Computed values

Crystal; Space group; Case; Method; Remark; Thermopower S with 1e+18 carriers/cm³ at 600 K [μV K⁻¹]; Thermopower S with 1e+19 carriers/cm³ at 600 K [μV K⁻¹]; Thermopower S with 1e+20 carriers/cm³ at 600 K [μV K⁻¹]; Thermopower S with 1e+21 carriers/cm³ at 600 K [μV K⁻¹]
SrCuScSeS₂; #63; p-type carriers; r2SCAN + SOC; The undoped crystal's own electrons and holes change the coefficient by 10 μV/K or more up to 10¹⁸ per cm³ at 900 K, and the second set's often at heavier doping and lower temperature too. Those values hang on the gap, and on giving electrons and holes the same relaxation time. r2SCAN usually makes a gap too narrow. HSE06 gives these bands a gap of 1.68 eV; 629; 432; 248; 98
tetragonal SrHfO3; I4/mcm; electrons; HSE06 + SOC; -; -584; -388; -210; -80
Al₂GeO; #122; p-type carriers; HSE06 + SOC; -; 11; 14; 38; 52
ottemannite tin sesquisulfide; -; negative charge carriers (e⁻); r2SCAN + SOC; The undoped crystal's own electrons and holes change the coefficient by 10 μV/K or more up to 10¹⁹ per cm³ at 900 K, and the second set's often at heavier doping and lower temperature too. Those values hang on the gap, and on giving electrons and holes the same relaxation time. r2SCAN usually makes a gap too narrow. HSE06 gives these bands a gap of 1.23 eV; -676; -482; -285; -94